compound; symmetry; case; functional; result
PtAg; R-3m, no. 166; at 2.5 gigapascals; r²SCAN; "density of states within about 0.2 eV of the Fermi level 0.606 states/eV per atom; mean Fermi velocity 5.936 10⁵ m/s"
KBa5Hf4OsReO18; P2/m, no. 10; -; r²SCAN; energy of formation -3.07 eV/atom
Nb2RuPtSn2; I-42d, no. 122; -; r²SCAN; mean longitudinal polar phonon 31 meV
V2O3F3; P1; -; r²SCAN+U; "energy above hull 17 meV/atom; density 3.46 g/cm³"